{"formula": "GaRh2SiY", "sg": "P4/nmm", "xc": "r²SCAN", "distance between the nearest rhodium and silicon atoms [angstrom]": 2.34, "distance between the nearest rhodium and gallium atoms [angstrom]": 2.52, "distance between the nearest yttrium and rhodium atoms [angstrom]": 3.08}
{"formula": "CaCoN", "sg": "P42/mmc", "case": "at T = 300 K", "xc": "r²SCAN", "a-axis κ_ph within one 100 nm crystallite [W/m-K]": 21, "intragrain lattice thermal conductivity along b for a grain size of 100 nm [W/m-K]": 21, "intragrain lattice thermal conductivity along c for a grain size of 100 nm [W/m-K]": 4.5}
{"formula": "Al2As3B", "case": "(010)-cut slab, thickness ≈ 11 Å, indices referred to the ordered cell", "xc": "GGA-PBEsol", "VBM depth below vacuum [eV]": 4.62}
{"formula": "Rb4PuO5", "sg": "I4", "xc": "r²SCAN", "spacing between the uppermost valence band and the next one of like spin [eV]": 0.88}
{"formula": "Cu2O", "sg": "Cmcm", "expt.": "Cu2O (Pn-3m): electron mass 0.96 m_e", "xc": "r²SCAN", "average electron effective mass [m0]": 1.20}
{"formula": "quartz-type BO4P", "xc": "r²SCAN", "remark": "signs depend on the cell's orientation", "second-order NLO tensor element d11 [pm/V]": 0.71}
{"formula": "Al2WO6", "sg": "P42/mnm", "case": "at 300 K", "xc": "r²SCAN", "lattice thermal conductivity (κ_l) along [100] [W/m-K]": 15, "κ_L,b [W/m-K]": 15, "LTC along the c-axis [W/m-K]": 12}
{"formula": "Al2TiV3", "sg": "P4/nmm", "xc": "r²SCAN", "worst-axis resistivity scaling figure of merit ρ_0 × λ [×10⁻¹⁶ Ω m²]": 360}